TlCrBr$_{2}$F (space group P4/mmm) was studied in r²SCAN+U+rVV10, where its electric field gradient V$_{zz}$ at Br equals 15.3 ×10²¹ V/m², its η$_{Q}$(Br) equals 0.69, its magnitude of the Br quadrupole coupling constant equals 114 MHz, its Br NQR frequency ν$_{NQR}$ (highest line) equals 61.4 MHz, its electric field gradient V$_{zz}$ at F equals 11.8 ×10²¹ V/m² and its η$_{Q}$(F) equals 0.00.